formula & symmetry & method & result \\
\hline
As2 K1 Rh1 Ru1 & I-4m2 & r²SCAN & K 3p electron count per atom (filled states) 6.0; centre of gravity of the occupied K 3p states with respect to the Fermi energy -14.85 eV; Ru 4d electron count per atom (filled states) 7.4; centre of gravity of the occupied Ru 4d states with respect to the Fermi energy -2.42 eV; Rh 4d electron count per atom (filled states) 8.4; centre of gravity of the occupied Rh 4d states with respect to the Fermi energy -2.90 eV \\
K2 Se6 U2 V1 & C2/m & r2SCAN+rVV10 shifted to the HSE06 gap & zero-frequency electronic refractive index 2.77; ion-clamped dielectric constant 7.70; 589 nm refractive index 2.08; birefringence in the long-wavelength limit 0.992; Δn(589 nm) 2.344; threshold energy for direct absorption of 1 per micrometer 1.85 eV \\